Calculated properties

Task: estimate the PET-OMat-S (machine-learned potential) result for Sc$_2$SeTe [R-3m].
Answer: unit-cell volume (hexagonal axes) 276.7 Å³, number of formula units Z 3 and volume per atom 23.06 Å³

Q: What does SevenNet-l3i5 (machine-learned potential) give for D022 TaAl$_3$ [I4/mmm]?
A: The cell volume (Z = 2) is 127.6 Å³.

Q: What does PBEsol give for Pd?
A: The cell volume V is 57.96 Å³, the number of atoms in the cell is 4 and the volume per atom is 14.49 Å³.

Task: estimate the HSE06 result for MgSn$_3$ [I4/mmm].
Answer: unit-cell volume (Z = 2) 204.5 Å³

Q: What does HSE06 give for ZrSSe [Pnma]?
A: The unit cell volume (12 atoms) is 259.0 Å³ and the volume per atom is 21.59 Å³.

Q: What does r2SCAN give for Nb$_4$WMn$_5$ [P4/mmm]?
A: The unit-cell volume is 139.9 Å³ and the number of formula units Z is 1.

Task: estimate the MS2 result for rutile-type ZnF$_2$.
Answer: volume of the conventional unit cell (Z = 2) 69.94 Å³

Task: estimate the MACE-MPA-0 (machine-learned potential) result for Y$_2$Ge$_3$N$_4$O$_3$ [P-42$_1$m].
Answer: cell volume (24 atoms) 320.9 Å³

Q: What does r2SCAN give for Pt$_5$NiGeSi$_2$ [I-4m2]?
A: The unit cell volume is 277.3 Å³ and the number of formula units Z is 2.

Task: estimate the HSE06 result for Cs$_4$B$_6$Bi$_5$Sb$_6$ [F23].
Answer: unit cell volume 6261 Å³, number of atoms in the cell 168 and volume per atom 37.27 Å³

Q: What does SevenNet-0 (machine-learned potential) give for AgSnSb [F-43m]?
A: The unit cell volume (Z = 4) is 321.6 Å³.

Q: What does PBEsol+D3 give for SrCuAgTe2 [I-4m2]?
A: The unit-cell volume (10 atoms) is 246.2 Å³.

Task: estimate the r2SCAN result for Y$_2$In [P6$_3$/mmc].
Answer: conventional cell volume 170.6 Å³ and number of atoms in the cell 6

Task: estimate the r2SCAN result for Al$_3$AsS$_3$ [R3m].
Answer: cell volume V (hexagonal axes) 419.7 Å³ and number of formula units Z 3

Q: What does PBEsol give for Zr$_3$Sb [P4$_2$/n]?
A: The unit cell volume is 716.2 Å³ and the number of formula units Z is 8.

Q: What does r2SCAN give for Ba16MnHf7O32 [P4/mmm]?
A: The unit cell volume (56 atoms) is 921.2 Å³.

Q: What does r²SCAN+rVV10 give for ordered Mg$_{0.5}$Zn$_{0.5}$I$_2$ [Pnma]?
A: The conventional cell volume (24 atoms) is 861.6 Å³.

Q: What does HSE06 give for LiAgSiSSe2 [P21]?
A: The unit cell volume (Z = 2) is 271.3 Å³.

Task: estimate the HSE06 result for V$_2$MoCu [Fm-3m].
Answer: volume of the conventional unit cell (16 atoms) 214.6 Å³

Task: estimate the HSE06 result for WMoSiGe$_3$ [Cm].
Answer: cell volume 173.9 Å³ and number of atoms in the cell 12

Q: What does r²SCAN+rVV10 give for KAg$_2$PSe$_4$ [I-42m]?
A: The unit cell volume (Z = 2) is 405.4 Å³ and the volume per atom is 25.34 Å³.

Q: What does PBEsol give for TiCoAl [I4mm]?
A: The volume of the conventional unit cell (Z = 2) is 79.55 Å³.

Q: What does r2SCAN give for Mg$_4$PdPt$_2$ [R-3m]?
A: The cell volume (hexagonal axes, Z = 3) is 366.7 Å³ and the volume per atom is 17.46 Å³.

Task: estimate the BLYP result for Zr$_2$N [R-3m].
Answer: conventional cell volume (hexagonal axes) 153.4 Å³ and number of atoms in the cell 9